Simulation summary

## cubic BP
PET-OMat-S (machine-learned potential) results
cell volume: 93.94 Å³
number of atoms in the cell: 8

## VIr7 (P4/mmm, #123)
PBE results
volume of the conventional unit cell: 114.5 Å³
number of formula units Z: 1

## Li3MgTeCl3 (R3m)
r2SCAN+rVV10 results
volume of the unit cell (hexagonal axes): 572.4 Å³
number of formula units Z: 3

## TiNbGe (P3m1, #156)
PET-MAD-S 1.6 (machine-learned potential) results
remark: doubtful: it relaxed to a cell whose proportions differ from the given one's by over 8%
cell volume V (3 atoms): 52.54 Å³

## Ba5EuGe6Si2 (Cmmm)
PBE+U results
unit cell volume (Z = 4): 1715 Å³

## IrB (Pnma, #62)
LDA results
volume of the unit cell (Z = 4): 87.36 Å³

## Fe3Zn (Immm, #71)
vdW-DF-cx results
volume of the unit cell: 92.34 Å³
number of formula units Z: 2

## Zr2Cd3 (P4/nmm)
r2SCAN results
conventional cell volume: 214.5 Å³
number of formula units Z: 2

## AlBAs2 (P-6m2, #187)
LDA results
cell volume (Z = 4): 278.0 Å³
volume per atom: 17.37 Å³

## Li4Mg2Ru2O9 (C2/m)
r2SCAN results
cell volume (Z = 2): 322.3 Å³

## body-centered cubic Nb
PBE results
volume of the unit cell (2 atoms): 36.17 Å³

## BaGa5 (P6/mmm)
PET-OMat-S (machine-learned potential) results
unit cell volume (Z = 1): 141.2 Å³